Simulation summary

Compound; Space group; Method; Volume per atom [A^3/atom]
Y4SbTe2S; P2/m; r2SCAN+rVV10; 27.1